Simulation summary

When Mo4Al3 [I4/mmm] is calculated with DFT-r2SCAN, the wavelength (dip in reflectance) is 720 nm and the reflectance (dip in reflectance) is 48 %.